Formula; Space group; System; Functional; Remark; Result
Ta3W2Cr; Cmmm; -; r2SCAN; -; "stiffness matrix element C11 321 GPa; stiffness matrix element C12 167 GPa; stiffness matrix element C13 155 GPa; stiffness matrix element C22 293 GPa; stiffness matrix element C23 129 GPa; stiffness matrix element C33 355 GPa"
ordered SrSe0.75S0.25; P4/mmm; Se vacancy, Wyckoff position 1c at (0.5, 0.5, 0), growth conditions giving the defect its lowest formation energy; r²SCAN+rVV10 with HSE06 band edges; further charges may be stable; "formation energy (charge +2, Fermi level at VBM) -3.46 eV; formation energy (charge +1, Fermi level at VBM) -2.15 eV; formation energy (charge 0, Fermi level at VBM) 0.45 eV"
MgO; Fm-3m; Na on Mg's site next to interstitial H; PBE0; -; "binding energy Eb (energy cost of separating the pair) for Na_Mg′ + H_i• → (Na_Mg–H_i)× 0.83 eV; binding energy Eb (energy cost of separating the pair) for Na_Mg′ + H_i′ → (Na_Mg–H_i)′′ -0.28 eV"
I4/mcm Zr2Ni(110) on F-43m InSb(111)A; -; -; r²SCAN+rVV10; -; "shortest interatomic distance across the interface 2.85 Å; interface dipole -0.527 eV"
Pnma Sr3SiO(100)/F-43m indium phosphide (110) interface; -; -; r²SCAN+rVV10; -; "interface separation energy 1.32 J m-2; shortest interatomic distance across the interface 2.52 Å"
Cd2 Pb1 Se4 Sn1; Pmmm; -; r2SCAN; -; "density 7.023 g/cc; nearest-neighbor distance averaged over all atoms 2.930 Å; lattice parameter a 4.166 Å; lattice constant b 5.889 Å; lattice parameter c 8.352 Å; ⟨dNN⟩ (Se site, 6-fold coordination) 2.948 Å"
Cu8 Si1; I4/mmm; -; r2SCAN; -; "silicon electric field gradient (Vzz) -0.07 ×10²¹ V/m²; ηQ(Si) 0.00"
Cs4La3PaS8; R-3m; -; r²SCAN+rVV10; -; "lanthanum electric field gradient (Vzz) 7.28 ×10²¹ V/m²; ηQ(La) 0.10; La quadrupolar coupling constant CQ (absolute value) 36.3 MHz; highest NQR transition frequency for La 7.76 MHz"